First-principles data

RaSr2Mn2Si4O14 in C2; r²SCAN+U; band gap pressure coefficient: 15.4 meV/GPa; computed V(dE_g/dV): -1.60 eV; computed change in the smallest direct energy gap per unit volumetric strain: -1.19 eV; logarithmic derivative of the magnetic moment with respect to volume: 0.11; modulus of hydrostatic compression: 104 GPa
C₂₈H₂₀Fe₂N₄O₂₀Sr in P1̄; r²SCAN+rVV10; band gap pressure coefficient: -20.9 meV/GPa; computed V(dE_g/dV): 0.47 eV; computed change in the smallest direct energy gap per unit volumetric strain: 0.51 eV; logarithmic derivative of the magnetic moment with respect to volume: 0.02; modulus of hydrostatic compression: 22.4 GPa
Mg₄VN₄ in P1̄; r2SCAN meta-GGA; band gap pressure coefficient: 2.5 meV/GPa; computed V(dE_g/dV): -0.33 eV; computed change in the smallest direct energy gap per unit volumetric strain: -0.68 eV; logarithmic derivative of the magnetic moment with respect to volume: 0.92; modulus of hydrostatic compression: 134 GPa
Mg₂PtO₄ in Imma; r2SCAN meta-GGA; band gap pressure coefficient: 5.5 meV/GPa; computed V(dE_g/dV): -0.84 eV; computed change in the smallest direct energy gap per unit volumetric strain: -1.61 eV; modulus of hydrostatic compression: 154 GPa
Pt₂HfO₆ in P3̄1m; r2SCAN meta-GGA; band gap pressure coefficient: 8.2 meV/GPa; computed V(dE_g/dV): -1.79 eV; computed change in the smallest direct energy gap per unit volumetric strain: -1.72 eV; modulus of hydrostatic compression: 218 GPa
Ca₂SnMoO₆ in P2₁/c; r2SCAN meta-GGA; band gap pressure coefficient: -6.2 meV/GPa; computed V(dE_g/dV): 1.08 eV; computed change in the smallest direct energy gap per unit volumetric strain: 1.03 eV; logarithmic derivative of the magnetic moment with respect to volume: 0.09; modulus of hydrostatic compression: 172 GPa
BaSrCrSnO₆ in F4̄3m; r²SCAN+U; band gap pressure coefficient: 5.5 meV/GPa; computed V(dE_g/dV): -0.94 eV; computed change in the smallest direct energy gap per unit volumetric strain: -1.06 eV; logarithmic derivative of the magnetic moment with respect to volume: 0.64; modulus of hydrostatic compression: 172 GPa
BiAsTeSe₂ in R3m; r²SCAN+rVV10; band gap pressure coefficient: -150 meV/GPa; computed V(dE_g/dV): 4.73 eV; computed change in the smallest direct energy gap per unit volumetric strain: 4.73 eV; modulus of hydrostatic compression: 31.6 GPa